Computed values

r²SCAN predicts that GeNSc6Sn in F-43m has a cell volume (Z = 4) of 696.6 Å³.

r²SCAN predicts that Cd2HgSeTe2 in I-4m2 has a cell volume (12 atoms) of 398.2 Å³.

r2SCAN+rVV10 gives AgBaSr in I4mm a cell volume of 237.1 Å³ and a number of formula units Z of 2.

rev-vdW-DF2 gives Ge4S3Se in Pm a cell volume of 172.1 Å³, a number of formula units Z of 1 and a volume per atom of 21.51 Å³.

vdW-DF-C09 gives BiSb2ScSe2Te4 in Pm a cell volume (10 atoms) of 297.8 Å³.

r²SCAN gives Ca2MgNi4Ga3 in P-4m2 a cell volume of 169.2 Å³ and a number of formula units Z of 1.

GGA-PBEsol predicts that Cu4ZrS4 in I-42m has a cell volume (18 atoms) of 320.0 Å³ and a volume per atom of 17.78 Å³.

LDA gives Al3B5N8 in Imm2 a cell volume (32 atoms) of 303.5 Å³.

MACE-MPA-0 (machine-learned potential) gives BiInO3 in Cm a cell volume (10 atoms) of 171.3 Å³.

PET-MAD-S 1.6 (machine-learned potential) gives AlAsIn2P2 in P3m1 a cell volume of 148.6 Å³ and a number of atoms in the cell of 6.

r2SCAN+rVV10 gives LiOH in P1 a cell volume of 68.67 Å³ and a number of atoms in the cell of 9.

GGA-PBEsol gives AgAuIn2Te4 in Fmm2 a cell volume (Z = 4) of 1061 Å³ and a volume per atom of 33.16 Å³.

LDA predicts that AlGaSc in I4/mmm has a cell volume (12 atoms) of 207.2 Å³.

rev-vdW-DF2 predicts that B1 scandium monoantimonide has a cell volume of 200.0 Å³, a number of atoms in the cell of 8 and a volume per atom of 25.00 Å³.

HSE06+D3(BJ) predicts that BiSbSe2Te in P3m1 has a cell volume of 142.1 Å³ and a number of formula units Z of 1.

GGA-PBE predicts that As2S6TiTl2 in P-3 has a cell volume of 280.1 Å³ and a number of atoms in the cell of 11.